Computed values

| Crystal | Symmetry | Theory | Remark | Bulk over shear modulus | Longitudinal sound speed [km/s] | Transverse sound speed [km/s] | Mean sound speed [km/s] | Debye temperature [K] | Minimum lattice thermal conductivity [W/(m K)] |
|---|---|---|---|---|---|---|---|---|---|
| La3Ni2Cu2Si4 | Immm | r2SCAN | metallic, and in good metals electrons carry most of the heat | 1.89 | 5.34 | 2.97 | 3.31 | 370 | 0.88 |
| Rh4Zn3Al | P4/mmm | r2SCAN | metallic, and in good metals electrons carry most of the heat | 2.10 | 5.76 | 3.10 | 3.47 | 436 | 1.2 |
| AgAlS2 | Pna21 | r2SCAN | - | 3.29 | 5.01 | 2.33 | 2.62 | 282 | 0.70 |
| Ba2BiInO6 | Fm-3m | r2SCAN | - | 1.64 | 5.60 | 3.24 | 3.60 | 433 | 1.1 |
| MgPd4Cu3 | P4/mmm | r2SCAN | metallic, and in good metals electrons carry most of the heat | 2.83 | 4.82 | 2.36 | 2.65 | 330 | 0.93 |
| Hf2Cr4Al3C3 | C2/c | r2SCAN | metallic, and in good metals electrons carry most of the heat | 1.13 | 6.61 | 4.21 | 4.63 | 593 | 1.6 |
| TiPd5Ag2 | I4/mmm | r2SCAN | metallic, and in good metals electrons carry most of the heat | 2.70 | 4.72 | 2.35 | 2.64 | 316 | 0.85 |
| Y2Ni2Au | P4/mbm | r2SCAN | metallic, and in good metals electrons carry most of the heat | 2.81 | 4.08 | 2.00 | 2.25 | 252 | 0.64 |
| CaTaB4 | P6/mmm | r2SCAN | metallic, and in good metals electrons carry most of the heat | 1.01 | 8.09 | 5.28 | 5.79 | 791 | 2.2 |
| SnTa2O6 | C2/m | r2SCAN | - | 2.14 | 4.72 | 2.53 | 2.83 | 345 | 0.92 |
| Y2NiGe6 | Amm2 | r2SCAN | metallic, and in good metals electrons carry most of the heat | 1.44 | 5.18 | 3.11 | 3.44 | 383 | 0.89 |
| YbCu4Cd | F-43m | r2SCAN | metallic, and in good metals electrons carry most of the heat | 2.60 | 4.02 | 2.03 | 2.27 | 274 | 0.73 |
| VW2Ir3 | Pmmm | r2SCAN | metallic, and in good metals electrons carry most of the heat | 1.89 | 5.52 | 3.07 | 3.42 | 418 | 1.1 |
| NaGdS2 | R-3m | r2SCAN | - | 1.50 | 4.53 | 2.69 | 2.98 | 311 | 0.68 |
| Mg5In6 | P-1 | r2SCAN | metallic, and in good metals electrons carry most of the heat | 2.53 | 3.65 | 1.86 | 2.08 | 215 | 0.49 |
| ZrTi4Se8 | R-3m | r2SCAN | metallic, and in good metals electrons carry most of the heat | 1.31 | 4.58 | 2.82 | 3.11 | 331 | 0.73 |
| TmFe6Sn6 | P6/mmm | r2SCAN | metallic, and in good metals electrons carry most of the heat | 1.61 | 4.64 | 2.70 | 3.00 | 344 | 0.83 |
| Rh2SbTe3 | Pm | r2SCAN | metallic, and in good metals electrons carry most of the heat | 2.12 | 4.54 | 2.44 | 2.73 | 283 | 0.64 |
| ZrTi2H4 | Fd-3m | r2SCAN | metallic, and in good metals electrons carry most of the heat | 1.88 | 7.08 | 3.95 | 4.40 | 616 | 1.8 |
| Rh8Zn5B4 | Cmmm | r2SCAN | metallic, and in good metals electrons carry most of the heat | 2.51 | 5.83 | 2.97 | 3.33 | 434 | 1.3 |
| K3AuO | Pm-3m | r2SCAN+rVV10 | - | 1.72 | 3.25 | 1.86 | 2.07 | 203 | 0.42 |
| Sr2PdGa | R3m | r2SCAN+rVV10 | metallic, and in good metals electrons carry most of the heat | 3.45 | 2.69 | 1.23 | 1.39 | 128 | 0.28 |
| Sr2RhIrN2 | Pmmm | r2SCAN | metallic, and in good metals electrons carry most of the heat | 2.10 | 4.98 | 2.69 | 3.00 | 338 | 0.82 |
| RhSi4As4 | P1 | r2SCAN | metallic, and in good metals electrons carry most of the heat | 2.08 | 5.49 | 2.97 | 3.31 | 369 | 0.89 |
| K2Cu2GeS4 | P2/c | r2SCAN | - | 2.10 | 4.18 | 2.26 | 2.52 | 270 | 0.63 |
| Cs3Ca2F7 | I4/mmm | r2SCAN | - | 2.15 | 4.07 | 2.18 | 2.44 | 266 | 0.63 |
| C18H30CoN8O10 | P-1 | r2SCAN+rVV10 | - | 2.66 | 4.17 | 2.09 | 2.34 | 340 | 1.1 |
| cristobalite-type BAsO4 | - | r2SCAN | - | 1.24 | 5.77 | 3.60 | 3.97 | 525 | 1.4 |
| Cr3IrN | Pm-3m | r2SCAN | metallic, and in good metals electrons carry most of the heat | 1.38 | 6.10 | 3.70 | 4.09 | 536 | 1.5 |
| Sc4Zr3O12 | P-1 | r2SCAN | - | 2.43 | 7.88 | 4.06 | 4.55 | 596 | 1.7 |
| AlTa6C3S6 | C2/m | r2SCAN | metallic, and in good metals electrons carry most of the heat | 1.61 | 5.13 | 2.99 | 3.32 | 399 | 1.0 |
| LaCu6Zn6 | Immm | r2SCAN | metallic, and in good metals electrons carry most of the heat | 4.15 | 4.22 | 1.80 | 2.03 | 249 | 0.73 |